Simulation summary

When LuGdN$_2$ in #166 is calculated with DFT-PBE, the bulk modulus K is 158 GPa.
We ran DFT-r2SCAN on Bi$_4$CdLa$_2$ in #115 (spin polarization neglected) and found that its ΔE$_f$ is -0.76 eV/atom.
We ran DFT-HSE06 on Rh$_2$KGeP in #62 and found that its calculated E$_{gap}$ is 0.00 eV.
When Ba2YNiO6 in Fm-3m is calculated with r²SCAN+U, the ΔE$_f$ is -2.44 eV/atom.